LuScTe2 (P-3m1) was studied in DFT (LDA), where its calculated Eg equals 0.00 eV.

MgZr3Al (Cmcm) was studied in DFT-r2SCAN, where its real part of the relative permittivity at 633 nm equals 0.28 and its Im(ε) at 633 nm equals 25.

Within r2SCAN+U, Na4Cu3FeO8 (R-3m) (element: Cu) is found to have an electric field gradient Vzz at the Cu site of 0.87 10²¹ V/m², a copper quadrupole asymmetry parameter of 0.78, a ⁶³Cu nuclear quadrupole coupling constant (NQCC) of 4.64 MHz and a zero-field ⁶³Cu NQR line frequency of 2.54 MHz.

Within r2SCAN with HSE06 band edges, antisite nitrogen on the germanium sublattice in Ge3N4 (P31c) (Wyckoff 6c, x = 0.08, y = 0.51, z = 0, at equilibrium with the competing phases the host would decompose into) (remark: further charges may be stable) is found to have a formation energy for EF in the middle of the band gap of 7.41 eV.

Within r2SCAN + spin-orbit coupling, RhPd6Pt (P4/mmm) is found to have an anisotropy constant K of 1.99 MJ/m³, an anisotropy energy E_ani of 1.5 meV per magnetic atom, a magnetocrystalline anisotropy field μ₀H_A of 13 T, a magnetic hardness parameter κ of 4.13, an upper limit of the energy product of 29 kJ/m³ and a spin magnetisation of 0.38 T.

Within HSE06+BSE, Cs2LiAgCl4 (P4mm) is found to have a binding energy of the lowest zero-momentum exciton of 1.256 eV, an excitation energy of the lowest-lying bright excitonic state of 3.532 eV, an onset of the high-absorption region (α ≥ 10/μm) of 3.418 eV, a reflectance at 589 nm of 8.120 % and a refractive index n (λ = 589 nm) of 1.797.

CuPSe3 (C2/m) was studied in r2SCAN+rVV10, where its single-crystal elastic constant C46 equals -3.8 GPa.

Within DFT-r2SCAN, YMg3P3 (P63/mmc) is found to have a calculated Eg of 1.14 eV.

In the lab, Ge (P43212) shows a bulk modulus of 76 GPa (Ge-III, st12, pressure derivative fixed at 5, compression). ST12 Ge was studied in DFT-r2SCAN, where its K0 equals 63 GPa.

Within PBE0, tungsten replacing hafnium next to strontium replacing hafnium in HfZrO4 (Pc) (alloy with ordered site occupancy) is found to have an acceptor level (−1/0) above Ev of 3.81 eV, a double acceptor level (−2/−1) above Ev of 4.29 eV and a triple acceptor level (−3/−2) above Ev of 5.33 eV.

PbBiVO5 (P-1) was studied in DFT-r2SCAN, where its single-crystal elastic constant C24 equals 0.3 GPa, its single-crystal elastic constant C25 equals 11.5 GPa, its single-crystal elastic constant C26 equals -5.4 GPa, its single-crystal elastic constant C34 equals -6.7 GPa, its single-crystal elastic constant C35 equals -18.1 GPa and its single-crystal elastic constant C36 equals 13.3 GPa.

Within DFT-HSE06, BeCdZn2Se4 (R3m) is found to have a calculated Eg of 2.11 eV.

Within DFT-r2SCAN, Y2Ga3Al3 (Pmmm) is found to have a spectral reflectance R(λ) at 450 nm of 70 %, a spectral reflectance R(λ) at 550 nm of 69 %, a spectral reflectance R(λ) at 633 nm of 66 % and a spectral reflectance R(λ) at 650 nm of 65 %.

Within HSE06 + spin-orbit coupling, conduction electrons in InS (Pnnm) is found to have a maximum power factor divided by relaxation time at 900 K of 45 ×10¹⁰ W/(m K² s).

Within DFT-r2SCAN, CrAl6 (Cmcm) is found to have an E_f of -0.04 eV atom⁻¹.

Lu2NO (R-3m) was studied in DFT-PBEsol, where its min. optical phonon freq. at Γ (imag. as negative) equals 119.0 cm^-1, its ab-plane electron-phonon resistivity at 300 K equals 11.05 μΩ-cm, its phonon-limited resistivity along the c axis at 300 K equals 13.06 μΩ-cm, its electron-phonon coupling constant λ equals 0.383 and its 300 K electron mean free path equals 10.51 nm.

Sc2Mg2Ir4B (I4/mmm) was studied in DFT-r2SCAN, where its unscreened Drude plasma energy equals 3.63 eV, its lowest of the three principal unscreened plasma energies equals 2.28 eV, its lowest plasmon frequency equals 15.07 eV, its solar absorptance at zero transmittance equals 44 %, its visible light transmission (VLT) through a 10 nm film equals 26 % and its width of the hyperbolic region equals 0.05 eV.

Within DFT-r2SCAN, AgCu2Zn3(110) surface (P4/mmm) (film thickness 8.0 Å) is found to have a workfunction of 4.58 eV.

Within DFT-r2SCAN, CsRb2MgBr5 (Immm) (+1.5% biaxial (100) strain at constant perpendicular cell length) is found to have an E_strained − E_unstrained of 2.098 meV per atom and a direction-averaged in-plane stress σip (positive for tension) of 0.569 GPa.

Cs2HgBr3Cl (Immm) was studied in DFT-r2SCAN, where its r2SCAN gap without SOC equals 1.49 eV.

GdYCF2 (P3m1) was studied in r2SCAN shifted to the HSE06 gap, where its refractive index extrapolated to infinite wavelength equals 2.52, its electronic contribution to the dielectric constant equals 6.36, its refractive index n (λ = 589 nm) equals 3.22, its long-wavelength refractive-index anisotropy equals 0.247, its birefringence at 589 nm equals 0.883 and its direct absorption onset at α = 1 μm⁻¹ equals 1.96 eV.

Within DFT-r2SCAN, Y3ScO6 (Cmc21) is found to have a distance to the convex hull of 66 meV per atom, a cohesive energy (E_coh) of 7.15 eV atom⁻¹ and a theoretical density of 5.02 g/cm³.

SnGeO4 (I-4m2) ((001)-plane biaxial strain: +2%) was studied in DFT-PBEsol (remark: without LO-TO splitting), where its highest-frequency Γ mode without LO–TO splitting equals 736 cm^-1.

Electrons in LaMg2NbN4 (Pmn21) was studied in r2SCAN + spin-orbit coupling, where its maximum power factor divided by relaxation time at 300 K equals 5.7 ×10¹⁰ W/(m K² s), its maximum power factor divided by relaxation time at 600 K equals 16 ×10¹⁰ W/(m K² s) and its maximum power factor divided by relaxation time at 900 K equals 27 ×10¹⁰ W/(m K² s).